Computed values

We ran r2SCAN on YBe2B2 in I4/mmm and found that its formation energy is -0.35 eV/atom.
We ran PBEsol on Ag2CuIn in P-6m2 and found that its resistivity times mean free path, ρλ (mean over directions) is 10.94 10⁻¹⁶ Ω m², its resistivity times mean free path, ρλ (in the basal plane) is 11.44 10⁻¹⁶ Ω m², its resistivity times mean free path, ρλ (along c) is 10.07 10⁻¹⁶ Ω m², its Poisson's ratio (Hill average) is 0.372, its longitudinal speed of sound in a polycrystal is 3.740 km/s and its transverse speed of sound in a polycrystal is 1.688 km/s.